formula, symmetry, system, theory, mean distance between the dopant and its 2 nearest neighbours [angstrom], relative change in volume per atom [%]
Ba3SrTa2O9, P63/m, "Cl substituting for O (5-fold site), 1 in 18", HSE06, 3.065, 2.479